Computed values

Crystal, Space group, Theory, Result
tetragonal Sc2Mo, P4/nmm, r2SCAN, conventional cell volume (6 atoms) 128.2 Å³
Sr3Al2O6, I4/mmm, PBEsol, conventional cell volume (22 atoms) 281.8 Å³
tetragonal SnSiGe2, P-4m2, PBE, conventional cell volume (4 atoms) 103.2 Å³
triclinic W6Mo, P-1, r2SCAN, conventional cell volume (Z = 1) 111.1 Å³; volume per atom 15.88 Å³
tetragonal Ti4Ru4C3N, I4mm, BEEF-vdW, conventional cell volume 277.9 Å³; number of atoms in the cell 24
tetragonal Sc2MgZn2, P4/mbm, PBE, conventional cell volume (Z = 2) 199.4 Å³; volume per atom 19.94 Å³
AlB3As4, R3m, GFN1-xTB (tight binding), "conventional cell volume (hexagonal axes, Z = 3) 360.6 Å³; volume per atom 15.03 Å³"
Ta2Ga2O2BrCl7, P1, rev-vdW-DF2, conventional cell volume (14 atoms) 328.1 Å³; volume per atom 23.43 Å³
tetragonal FrRbK2OCl2, I4mm, PET-MAD-S 1.6 (machine-learned potential), conventional cell volume 467.7 Å³; number of atoms in the cell 14
trigonal Ti6PdSn, P-3, r2SCAN, conventional cell volume (24 atoms) 405.5 Å³; volume per atom 16.90 Å³
tetragonal PaCo3P, I4mm, r2SCAN, conventional cell volume (Z = 2) 135.1 Å³; volume per atom 13.51 Å³
rhombohedral Ni2Pt3, R-3m, r2SCAN, conventional cell volume (hexagonal axes) 207.8 Å³; number of formula units Z 3; volume per atom 13.85 Å³